DFT results

* Na2Ti2As2O [I4/mmm]: r2SCAN0 unit-cell volume (Z = 2) 254.0 Å³